r2SCAN+rVV10 run on BaThPt2 in Pmmn finished: cell volume = 213.7 Å³, number of atoms in the cell = 8
r2SCAN meta-GGA run on PtNi3Se6 in R3 finished: unit-cell volume (hexagonal axes, Z = 3) = 543.6 Å³
optB86b-vdW run on Eu3S4 in I-43d finished: cell volume V = 612.6 Å³, number of atoms in the cell = 28
rev-vdW-DF2 run on tin sulfide Sn2S3 in R-3, No. 148 finished: cell volume (hexagonal axes) = 750.2 Å³, number of formula units Z = 6, volume per atom = 25.01 Å³
r2SCAN meta-GGA run on TlCu2NbS4 in Ama2 finished: cell volume V (32 atoms) = 748.8 Å³
r2SCAN meta-GGA run on IrOsSiP7 in P21, No. 4 finished: unit cell volume (20 atoms) = 320.0 Å³, volume per atom = 16.00 Å³
DFT (PBEsol) run on CoNiAl2 in Pmc21 finished: unit cell volume = 94.69 Å³, number of formula units Z = 2
HSE06 hybrid DFT run on gallium indium sulfide GaInS2 in R3m, No. 160 finished: volume of the conventional unit cell (hexagonal axes) = 265.4 Å³, number of formula units Z = 3
r2SCAN+U run on Cs4UGe8O20 in P21/c finished: unit cell volume (Z = 2) = 1143 Å³
r2SCAN+rVV10 run on KH3C2O6 in R-3, No. 148 finished: unit cell volume (hexagonal axes, 36 atoms) = 385.9 Å³
DFT (PBEsol) run on Sr2ZnHg2Al intermetallic in P-6m2, No. 187 finished: unit cell volume (6 atoms) = 158.4 Å³, volume per atom = 26.39 Å³
r2SCAN meta-GGA run on Mg2Pd3Ag intermetallic in P4/mmm, No. 123 finished: unit cell volume (Z = 1) = 94.38 Å³, volume per atom = 15.73 Å³
HSEsol run on SrMg3SiN4 in I41/a finished: conventional cell volume = 1760 Å³, number of atoms in the cell = 144
rev-vdW-DF2 run on hafnium tantalum platinum sulfide HfTaPtS6 in Cm, No. 8 (remark: doubtful: it relaxed to a cell whose proportions differ from the given one's by over 8%) finished: conventional cell volume = 361.9 Å³, number of atoms in the cell = 18, volume per atom = 20.11 Å³
r2SCAN+D3(BJ)-ATM run on hcp Al in P63/mmc finished: cell volume = 31.59 Å³, number of atoms in the cell = 2
DFT (PBEsol) run on TaCu2LiSe2S2 in P2, No. 3 finished: unit cell volume (8 atoms) = 185.3 Å³
r2SCAN+rVV10 run on C18H16N14O2Zn in P-1, No. 2 finished: volume of the unit cell = 466.7 Å³, number of formula units Z = 1
r2SCAN meta-GGA run on Ti3Cr3BP2 in P-62m finished: volume of the unit cell (9 atoms) = 110.4 Å³
r2SCAN meta-GGA run on thallium copper selenide TlCu5Se3 in P42/mnm, No. 136 finished: unit cell volume = 650.9 Å³, number of atoms in the cell = 36, volume per atom = 18.08 Å³
r2SCAN meta-GGA run on hafnium tin oxide HfSn2O6 in Pnnm, No. 58 finished: volume of the unit cell = 220.7 Å³, number of atoms in the cell = 18
HSE06 hybrid DFT run on LaScO3 in P21/m finished: unit cell volume (Z = 2) = 158.9 Å³
r2SCAN+rVV10 run on Ag2BiGeO5 in P21/c finished: volume of the conventional unit cell = 1034 Å³, number of formula units Z = 8
DFT (PBEsol) run on CuMnSeTe in R3m (remark: not the ground state) finished: conventional cell volume (hexagonal axes, Z = 3) = 227.3 Å³, volume per atom = 18.94 Å³
r2SCAN+rVV10 run on RbCuHfTe3 in P21/m finished: unit-cell volume (Z = 2) = 373.3 Å³, volume per atom = 31.11 Å³
PBE0 run on lithium barium fluoride LiBaF3 in Pm-3m, No. 221 finished: unit cell volume (5 atoms) = 63.60 Å³
vdW-DF3-opt2 run on AgIn2 in P63/mmc finished: volume of the conventional unit cell = 136.2 Å³, number of atoms in the cell = 6, volume per atom = 22.71 Å³
HISS+SOC run on VAgZn2 intermetallic in P4/mmm, No. 123 finished: unit-cell volume = 59.01 Å³, number of atoms in the cell = 4
r2SCAN meta-GGA run on MgAu6In in Amm2 finished: unit-cell volume = 285.4 Å³, number of atoms in the cell = 16
r2SCAN meta-GGA run on iridium palladium boride IrPdB in Fdd2, No. 43 finished: unit cell volume = 594.7 Å³, number of atoms in the cell = 48
r2SCAN meta-GGA run on L12 Pt3Y finished: conventional cell volume (Z = 1) = 68.76 Å³
DFT (PBEsol) run on Ga2CS in P3m1, No. 156 (remark: doubtful) finished: cell volume V (Z = 1) = 63.39 Å³
PET-MAD-S 1.6 (machine-learned potential) run on CdZrF6 in R-3 (remark: doubtful: it relaxed to a cell whose proportions differ from the given one's by over 8%) finished: conventional cell volume (hexagonal axes, 24 atoms) = 395.2 Å³, volume per atom = 16.47 Å³